DFT results

Sc3FeGa3Ge2 [P-62m], +2% isotropic strain within the (10-10) plane; LAK; calculated bandgap energy: 0.00 eV
C20H28MnNa2O26 [C2/m]; r2SCAN+U+rVV10; number of 2p electrons per oxygen atom in filled states: 4.8; band center ε_2p − E_VBM of occupied O states: -4.57 eV
TiCoAs [Pnma], single manganese impurity atom; DFT (r2SCAN) (remark: it replaces Ti; with a chemical potential of -1.88 eV for the replaced atom); ΔH_sol (elemental solute reference): -0.17 eV
Rb2NbCl4F2 [C2/m]; r2SCAN+rVV10; mean Bader charge on rubidium atoms: 0.88 e; mean Bader charge on niobium atoms: 2.40 e; mean Bader charge on chlorine atoms: -0.69 e; mean Bader charge on fluorine atoms: -0.71 e
Ag2AuZn2 [Immm]; DFT (r2SCAN); worst-axis ρ0λ: 12.3 ×10⁻¹⁶ Ω m²
α-quartz silica [P3_221], (V(Si) + As(Si)) complex; hybrid DFT (HSE06) (remark: As_Si–v_Si(-3) may not be converged; the host may rearrange around v_Si(-2)); binding energy of the complex for As(Si)⁻ + V(Si)²⁻ → (As(Si)–V(Si))³⁻ (energy cost of separating the pair): 2.09 eV
Ba3SrNi4Si4 [I4mm]; BEEF-vdW; V/N: 26.4 Å³/atom
MgPt2Sn2 [Pmmn]; r2SCAN+rVV10; shear modulus: 38 GPa; Young's modulus: 104 GPa
half-Heusler HfNiSn [F-43m]; DFT (r2SCAN) (remark: signs depend on the cell's orientation); piezoelectric stress coefficient e14: -0.06 C/m2
calcium oxide; GLLB-SC; calculated energy gap at the GLLB-SC level: 7.30 eV; vs expt.: band gap 6.9 eV (direct, optical)
La6ZnGe2S14 [P3], free holes; r2SCAN + SOC; largest ratio of power factor to scattering time at 300 K: 4.8 ×10¹⁰ W/(m K² s); largest ratio of power factor to scattering time at 600 K: 12 ×10¹⁰ W/(m K² s); largest ratio of power factor to scattering time at 900 K: 17 ×10¹⁰ W/(m K² s)
MnRhIr4 [C2/m]; DFT (r2SCAN); stiffness coefficient c11: 556 GPa; stiffness coefficient c12: 185 GPa; stiffness coefficient c13: 149 GPa; stiffness coefficient c22: 568 GPa; stiffness coefficient c23: 155 GPa; stiffness coefficient c33: 599 GPa
K2CaSnSe4 [I-42m]; hybrid DFT (HSE06); calculated bandgap energy: 2.88 eV
Ba3SnS4 [Pm-3m]; r2SCAN+rVV10; band center ε_3p − E_VBM of occupied S states: -1.87 eV
monolayer MoSe2 on TiTe2; r2SCAN+rVV10; unrelaxed interfacial cleavage energy: 0.278 J/m²; monolayer–substrate separation: 3.613 Å; work function Φ of the contact: 5.030 eV; vacuum level (VL) shift due to the added sheet: -0.066 eV
anatase titanium dioxide, (V(Ti) + F(O)) complex; hybrid DFT (HSE06); μ_spin(q = -3): 0 Bohr magnetons
C14 Laves phase TiCr2, -2.25% isotropic strain within the (10-10) plane; CHGNet 0.3.0 (machine-learned potential); strain-induced change in total energy: 8.148 meV/atom; average in-plane normal stress (+ tensile, − compressive): -4.671 GPa
KHSeO3 [P-1]; hybrid DFT (HSE06); calculated minimum direct energy gap: 5.97 eV; calculated band gap with SOC: 5.78 eV
SrIrGa2 [Pmmn]; DFT (r2SCAN); volume-normalized absorption cross section of a small nanosphere in water (400–700 nm): 21 μm²/μm³; volume-normalized absorption cross section of a small nanosphere in water (700–1350 nm): 6.0 μm²/μm³
NiNb2S4Se2 [C2/m], two-dimensional structure, 2 layers thick; HSE06+D3(BJ); mean density of states in a window of roughly ±0.2 eV centred on EF: 0.141 states/eV per atom
junction between GaAs and In0.3125Al0.25Ga0.4375As, pseudomorphic on GaAs(001); HSE06 + SOC; conduction band offset Ec(second layer) − Ec(first layer): -0.0242 eV; valence band offset Ev(first layer) − Ev(second layer): 0.00123 eV; calculated energy gap of the first layer: 1.30 eV; calculated energy gap of the second layer: 1.28 eV
Ag2TeF6 [P4_2/mnm]; DFT (r2SCAN) (remark: has imaginary modes); largest imaginary phonon frequency: -151 cm^-1; maximum phonon frequency: 495 cm^-1
Ca2ThSi8O20 [I422]; DFT (r2SCAN); largest electro-optic tensor element rij: 0.25 pm/V; largest product of the cubed refractive index and the Pockels coefficient: 1.06 pm/V; largest electro-optic n³r normalised to the permittivity along the field: 0.15 pm/V
Na2AmS3 [C2/m]; DFT (r2SCAN); americium site moment: 5.49 Bohr magnetons
ZrTiPt [Amm2]; DFT (r2SCAN); calculated bandgap energy: 0.00 eV
SiGe(110) contacted by YIr; r2SCAN with HSE06 band edges (remark: this method failed its lab check); φBn: 0.84 eV; φBp: 0.20 eV
Hf3S5Te [P3m1], Se(Te) defect, 1 in every 4 substituted; rVV10 (remark: doubtful); mean density of states in a window of roughly ±0.4 eV centred on EF: 0.193 states/eV per atom
BaPt2SnSb [P2_1/m]; DFT (r2SCAN); real part of the dielectric function at 633 nm: -6.5; imaginary part of the dielectric constant at a wavelength of 633 nm: 12
C38H22 [P2_1/c], pressure: 1 GPa; r2SCAN+D3(BJ) (remark: doubtful: two programs disagree under rVV10); me*: 2.83 mₑ
monoclinic gadolinium oxide; Boltzmann equation in r2SCAN (remark: without scattering by spins); maximum-to-minimum directional phonon thermal conductivity ratio at 300 K from the r²SCAN functional: 1.3; smallest principal value of the lattice thermal conductivity tensor at 300 K calculated with the r²SCAN functional: 2.43 W/m-K; average lattice thermal conductivity at 300 K from the Boltzmann transport equation with r2SCAN: 2.89 W/m-K; vs expt.: Gd2O3 (Ia-3): thermal conductivity 0.1 W/(cm K)
MnGe2Cl6 [C2/m]; r2SCAN+U+rVV10; E_hull: 37 meV/atom; theoretical density: 3.25 g/cm3
CuSiO3·H2O [R-3]; r2SCAN+U; number of 3d electrons per copper atom in filled states: 9.2; band center ε_3d − E_VBM of occupied Cu states: -2.93 eV; number of 1s electrons per hydrogen atom in filled states: 0.4; band center ε_1s − E_VBM of occupied H states: -7.23 eV; number of 3p electrons per silicon atom in filled states: 0.9; band center ε_3p − E_VBM of occupied Si states: -4.81 eV